Crystal & Space group & Theory & Mass per unit volume [g/cm³] & Decomposition energy (negative if stable) [meV atom⁻¹] & Cohesive energy of the solid [eV atom⁻¹] \\
\hline
RbNa7Co2O6 (rubidium sodium cobalt oxide) & C2/m, no. 12 & r²SCAN & 3.08 & -4 & 3.56 \\